{"formula": "neodymium phosphide (NdP)", "sg": "Fm-3m", "xc": "PBEsol, quasi-harmonic to first order, at constant pressure", "heat capacity at constant pressure at 300 K by PBEsol [J/(mol K)]": 47.2}